First-principles data

With DFT (r2SCAN), we obtain for tetragonal Ca2Mn3As2O2 (space group I-4m2) an atomic volume of 16 Å^3/atom.

Calculations on Pd2Ga on AlN(000-1) with r2SCAN with HSE06 band edges (remark: this method failed its lab check) yield an n-type Schottky barrier height of 3.60 eV and a p-type Schottky barrier height of 2.01 eV.

Calculations on tetragonal Ca2Ni4InSb3 (space group P-4m2) with DFT (r2SCAN) yield a L* value of 73, an a* value of 2, a yellowness (b*) of 17 and a chroma C* of 17.

Calculations on Na (110)/KErS2 (10-14) with r2SCAN+rVV10 (remark: this method failed a lab check: work of separation) yield an interface separation energy of 0.283 J m⁻².

With r2SCAN+U shifted to the HSE06 gap, we obtain for monoclinic RbAcCoO4 (space group P2_1/m) a n∞ of 1.89, a high-frequency dielectric constant ε∞ of 3.57, a n(589 nm) of 1.97, a long-wavelength birefringence of 0.122, a Δn at 589 nm of 0.151 and a V-number of 14.

Calculations on tetragonal Ba2InO3I (space group P4/nmm) with r2SCAN+rVV10 yield a calculated monolayer bandgap Eg of 2.52 eV, a calculated minimum direct band gap of the monolayer of 2.58 eV and a calculated monolayer bandgap with SOC of 2.28 eV.

Calculations on tetragonal Ca5Sb3F (space group I4/mcm) (calculated at 300 K) with r2SCAN+rVV10 yield a heat-carrier mean free path (median) of 11 nm, a κ-weighted median phonon speed of 2.2 km/s and a thermal-conductivity-weighted median phonon lifetime of 4.7 ps.

With DFT (r2SCAN), we obtain for the (100) surface of SrSnGeO5 (space group C2/c) (ending in O over O and SrSnGeO) a calculated surface electronic gap of 2.62 eV.

With DFT (r2SCAN), we obtain for SrSiO3 (space group P-1) a magnetic moment of 0.0 μB/atom.

With DFT (r2SCAN), we obtain for Fe4Au (space group I4/m) a Fermi-level density of states of 0.61 per eV per atom.

With r2SCAN with HSE06 band edges, we obtain for Mo5Si3 on Si(111), with segregated Ca (remark: this method failed its lab check) an n-type Schottky barrier height of 0.27 eV and a p-type Schottky barrier height of 0.85 eV.

Calculations on Si vacancy in orthorhombic ZnSiN2 (space group Pna21) with r2SCAN with HSE06 band edges (remark: further charges may be stable) yield a ZPL (e⁻ capture at q = +1) of 2.87 eV, a lattice relaxation energy for electron capture by the +1 charge state of 1.14 eV, an emission peak energy for radiative electron capture in charge state +1 of 1.73 eV and a photoluminescence linewidth at 300 K for recombination of a conduction-band electron with the defect in charge state +1 of 0.69 eV.

With DFT (r2SCAN), we obtain for hexagonal LuYO3 (space group P6_3/mmc) an enthalpy of formation of -3.8 eV atom⁻¹.

With r2SCAN+rVV10, we obtain for monoclinic In5I5Br (space group C2/m) a ρλ along the worst axis of 233 ×10⁻¹⁶ Ω m².

With MACE-MPA-0 (machine-learned potential), we obtain for tetragonal MoPd8 (space group I4/mmm) (remark: without LO-TO splitting) a maximum zone-center phonon frequency (no LO-TO splitting) of 187 cm-1.

Calculations on monoclinic PaH3F9 (space group Cc) with r2SCAN+rVV10 yield a H–F nearest-neighbor distance of 0.98 Å, a distance between nearest fluorine atoms of 1.95 Å and a Pa–F nearest-neighbor distance of 2.02 Å.

With DFT (r2SCAN), we obtain for orthorhombic MgScVS4 (space group Imma) a second-order elastic constant C44 of 39.1 GPa, a second-order elastic constant C55 of 40.7 GPa and a second-order elastic constant C66 of 18.5 GPa.

With DFT (r2SCAN), we obtain for tetragonal Sr2NiCuN (space group P4/mmm) a Sr 4d partial density of states at the Fermi level per eV per Sr atom of 0.43, a Ni 3d partial density of states at the Fermi level per eV per Ni atom of 0.64, a Cu 3d partial density of states at the Fermi level per eV per Cu atom of 0.031 and a N 2p partial density of states at the Fermi level per eV per N atom of 0.37.

With r2SCAN+rVV10, we obtain for CaPaCl6 (space group R-3) an enthalpy of formation of -2.5 eV atom⁻¹.

Calculations on orthorhombic Mg4Mo3WN8 (space group Imm2) ((001) biaxial strain, ε = -2%) with evGW0@r2SCAN yield a calculated direct gap Eg,dir of 2.093 eV.

Calculations on tetragonal ordered Hg0.5Cd0.5Te (space group P-4m2) with DFT-PBEsol yield a c44 of 19.65 GPa, a νH of 0.351, an isotropic aggregate VP of 2.958 km/s, a speed of sound (shear waves, polycrystal) of 1.416 km/s and a Debye characteristic temperature from elastic data of 145.8 K.

With r2SCAN+rVV10, we obtain for triclinic C38H28N2O8 (space group P-1) a ΔE_hull of 195 meV per atom, a cohesive energy (E_coh) of 5.35 eV atom⁻¹ and a density ρ of 1.44 g/cm3.

With DFT (r2SCAN), we obtain for IrSi/Si (111), with interfacial S an areal energy density of the interface of 0.59 J m⁻².

Calculations on tetragonal NiCuSn4 (space group P4/mmm) with DFT (r2SCAN) yield a wavelength of the reflectance dip of 410 nm and a minimum reflectance of the dip of 60 %.

Calculations on orthorhombic NiCu3Au2 (space group Cmmm) with DFT (r2SCAN) yield a ρλ along the worst axis of 12.2 ×10⁻¹⁶ Ω m².

Calculations on interstitial Fe (Fe_i) in β-Ga2O3 (space group C2/m) (in the growth environment that most promotes this defect) with r2SCAN with HSE06 band edges (remark: further charges may be stable) yield a formation energy at the VBM for charge state +4 of -5.46 eV, a formation energy at the VBM for charge state +3 of -4.76 eV, a formation energy at the VBM for charge state +2 of -2.72 eV and a formation energy at the VBM for charge state +1 of 0.38 eV.

With r2SCAN+U, we obtain for orthorhombic In2VO5 (space group Pna2_1) a ΔE_hull of 0.0 meV per atom and a density ρ of 6.39 g/cm3. Experimentally, In2VO5 (Pnma) has a density of 6.52 g/cm³ (single crystal, measured density).

Calculations on cubic CoIrCuSi (space group F-43m) with DFT (r2SCAN) yield a second-order elastic constant C11 of 293 GPa, a second-order elastic constant C12 of 195 GPa and a second-order elastic constant C44 of 104 GPa.

With DFT-PBEsol, we obtain for rhombohedral PdGeF6 (space group R-3m) a minimum optical phonon frequency ω_min at the Γ point (imaginary modes negative) of -34.17 cm-1.

Calculations on tetragonal Cs2GeI4 (space group I4/mmm) with r2SCAN+rVV10 yield a ΔE_hull of 14 meV per atom, a cohesive energy (E_coh) of 2.80 eV atom⁻¹, a density ρ of 4.36 g/cm3 and a SOC-corrected formation energy of -1.154 eV atom⁻¹.

With DFT (r2SCAN), we obtain for YAuOSe (space group Cmme) a second-order elastic constant C44 of 20.1 GPa, a second-order elastic constant C55 of 37.6 GPa and a second-order elastic constant C66 of 45.7 GPa.

Calculations on orthorhombic LiCuVO4 with DFT (r2SCAN) yield an electron effective mass along the b axis of 3.7 mₑ.